Mg2Co3O8 (P63mc), at 300 K by r2SCAN+U => intragrain lattice thermal conductivity along a for a grain size of 100 nm 15 W/(m K), κL along b in a single 100 nm grain 15 W/(m K), κL along c in a single 100 nm grain 6.0 W/(m K)
NiV(BO3)2 (P-1), at 600 K by r2SCAN+U => intragrain lattice thermal conductivity along a for a grain size of 100 nm 6.1 W/(m K), κL along b in a single 100 nm grain 6.2 W/(m K), κL along c in a single 100 nm grain 4.8 W/(m K)
HfLa2O5 (Pnma), calculated at 300 K by r2SCAN meta-GGA => intragrain lattice thermal conductivity along a for a grain size of 100 nm 1.1 W/(m K), κL along b in a single 100 nm grain 2.0 W/(m K), κL along c in a single 100 nm grain 1.2 W/(m K)
IrSb2 (P21/c), calculated at 300 K by r2SCAN meta-GGA => intragrain lattice thermal conductivity along a for a grain size of 100 nm 8.2 W/(m K), κL along b in a single 100 nm grain 9.6 W/(m K), κL along c in a single 100 nm grain 8.9 W/(m K)
PdMgF6 (P-31c), calculated at 600 K by r2SCAN meta-GGA => intragrain lattice thermal conductivity along a for a grain size of 100 nm 2.7 W/(m K), κL along b in a single 100 nm grain 2.7 W/(m K), κL along c in a single 100 nm grain 4.0 W/(m K)
In2TeSe2 (C2/m), calculated at 300 K by r2SCAN+rVV10 => intragrain lattice thermal conductivity along a for a grain size of 100 nm 0.27 W/(m K), κL along b in a single 100 nm grain 2.2 W/(m K), κL along c in a single 100 nm grain 0.71 W/(m K)
Ni3TeO6 (trinickel tellurate) (R3), calculated at 300 K by r2SCAN+U => intragrain lattice thermal conductivity along a for a grain size of 100 nm 7.3 W/(m K), κL along b in a single 100 nm grain 7.3 W/(m K), κL along c in a single 100 nm grain 7.0 W/(m K)
LaSe2 (lanthanum diselenide) (P21/c), calculated at 300 K by r2SCAN+rVV10 => intragrain lattice thermal conductivity along a for a grain size of 100 nm 1.9 W/(m K), κL along b in a single 100 nm grain 2.1 W/(m K), κL along c in a single 100 nm grain 1.8 W/(m K)
InAlCr2O6 (R3), at 300 K by r2SCAN+U => intragrain lattice thermal conductivity along a for a grain size of 100 nm 7.4 W/(m K), κL along b in a single 100 nm grain 7.4 W/(m K), κL along c in a single 100 nm grain 7.6 W/(m K)
Al2Se2S (I41md), calculated at 600 K by r2SCAN+rVV10 => intragrain lattice thermal conductivity along a for a grain size of 100 nm 1.4 W/(m K), κL along b in a single 100 nm grain 1.4 W/(m K), κL along c in a single 100 nm grain 1.1 W/(m K)
Sn3WP6O24 (R3), calculated at 300 K by r2SCAN meta-GGA => intragrain lattice thermal conductivity along a for a grain size of 100 nm 1.1 W/(m K), κL along b in a single 100 nm grain 1.1 W/(m K)
Gd2Cl3 (gadolinium sesquichloride) (C2/m), calculated at 600 K by r2SCAN+rVV10 => intragrain lattice thermal conductivity along a for a grain size of 100 nm 0.86 W/(m K), κL along b in a single 100 nm grain 2.1 W/(m K), κL along c in a single 100 nm grain 0.76 W/(m K)
MgNi2F6 (P-31m), at 300 K by r2SCAN+U => intragrain lattice thermal conductivity along a for a grain size of 100 nm 8.6 W/(m K), κL along b in a single 100 nm grain 8.6 W/(m K), κL along c in a single 100 nm grain 7.0 W/(m K)
Ta2Mg3O8 (C2/c), calculated at 600 K by r2SCAN meta-GGA => intragrain lattice thermal conductivity along a for a grain size of 100 nm 2.5 W/(m K), κL along b in a single 100 nm grain 2.4 W/(m K), κL along c in a single 100 nm grain 2.3 W/(m K)
Na3NbO4 (trisodium niobate) (C2/m), calculated at 300 K by r2SCAN meta-GGA => intragrain lattice thermal conductivity along a for a grain size of 100 nm 1.8 W/(m K), κL along b in a single 100 nm grain 1.5 W/(m K), κL along c in a single 100 nm grain 1.8 W/(m K)
MnBiSe2Br (Pnma), calculated at 300 K by r2SCAN+rVV10 => intragrain lattice thermal conductivity along a for a grain size of 100 nm 0.76 W/(m K), κL along b in a single 100 nm grain 1.3 W/(m K), κL along c in a single 100 nm grain 0.53 W/(m K)
Mn6SrO11 (Cmc21), calculated at 600 K by r2SCAN+U => intragrain lattice thermal conductivity along a for a grain size of 100 nm 2.7 W/(m K), κL along b in a single 100 nm grain 1.8 W/(m K), κL along c in a single 100 nm grain 1.8 W/(m K)
Fe2SrOS2 (Pmmn), calculated at 300 K by r2SCAN meta-GGA => intragrain lattice thermal conductivity along a for a grain size of 100 nm 3.8 W/(m K), κL along b in a single 100 nm grain 2.5 W/(m K), κL along c in a single 100 nm grain 2.4 W/(m K)
In2WO6 (P42/mnm), at 600 K by r2SCAN meta-GGA => intragrain lattice thermal conductivity along a for a grain size of 100 nm 4.4 W/(m K), κL along b in a single 100 nm grain 4.4 W/(m K), κL along c in a single 100 nm grain 4.2 W/(m K)
SrSbF7 (P-1), at 300 K by r2SCAN meta-GGA => intragrain lattice thermal conductivity along a for a grain size of 100 nm 1.1 W/(m K), κL along b in a single 100 nm grain 0.73 W/(m K), κL along c in a single 100 nm grain 0.79 W/(m K)
TiCaN2 (Pmmn), calculated at 600 K by r2SCAN meta-GGA => intragrain lattice thermal conductivity along a for a grain size of 100 nm 3.4 W/(m K), κL along b in a single 100 nm grain 4.5 W/(m K), κL along c in a single 100 nm grain 3.3 W/(m K)
CoGd7I12 (P1), calculated at 300 K by r2SCAN+rVV10 => intragrain lattice thermal conductivity along a for a grain size of 100 nm 0.47 W/(m K), κL along b in a single 100 nm grain 0.49 W/(m K), κL along c in a single 100 nm grain 0.48 W/(m K)
SiAsTe3 (R-3), calculated at 300 K by r2SCAN+rVV10 => intragrain lattice thermal conductivity along a for a grain size of 100 nm 1.6 W/(m K), κL along b in a single 100 nm grain 1.6 W/(m K), κL along c in a single 100 nm grain 0.40 W/(m K)
AgRuP2O8 (C2/m), calculated at 300 K by r2SCAN meta-GGA => intragrain lattice thermal conductivity along a for a grain size of 100 nm 2.3 W/(m K), κL along b in a single 100 nm grain 3.8 W/(m K), κL along c in a single 100 nm grain 1.6 W/(m K)